Computed values

Q: What does r²SCAN give for RuLaAsO in P4/nmm?
A: The shear modulus is 50.4 GPa, the E is 130 GPa, the lateral contraction ratio ν is 0.29, the density is 7.54 g cm⁻³, the bulk modulus (K) is 99.7 GPa and the elastic anisotropy (universal index) is 0.71.

Task: estimate the r2SCAN+rVV10 result for In2FeTeSe3 in P1.
Answer: shear modulus 16.3 GPa, E 42.1 GPa, lateral contraction ratio ν 0.29, density 5.39 g cm⁻³, bulk modulus (K) 33.0 GPa and elastic anisotropy (universal index) 1.6

Q: What does r²SCAN give for In3Ta3O12B2 in P-62m?
A: The shear modulus is 67.9 GPa, the E is 180 GPa, the lateral contraction ratio ν is 0.33, the density is 6.84 g cm⁻³, the bulk modulus (K) is 173 GPa and the elastic anisotropy (universal index) is 1.5.

Q: What does r²SCAN give for NbCoSn in F-43m?
A: The shear modulus is 86 GPa and the E is 220 GPa.